DFT results

Q: What does r2SCAN give for CoSi2(001) contact to Si(001) with Co at half-monolayer coverage and tin substituted for silicon at the interface (0.84×10¹⁴ per cm²) (remark: an idealized interface; this method failed its lab check)?
A: The electron Schottky barrier height shift, doped minus undoped is -0.02 eV.

Task: estimate the r2SCAN result for Zn_Ga at the Pt(001)/GaN(0001) interface (1.42×10¹⁴ per cm²) (remark: a lone dopant may differ; an idealized interface; this method failed its lab check on Si and Ge).
Answer: electron Schottky barrier height shift, doped minus undoped 0.16 eV